DFT-r2SCAN predicts that orthorhombic Sc$_3$RbO$_5$ in Cmcm, no. 63 has a unit cell volume (36 atoms) of 534.2 Å³.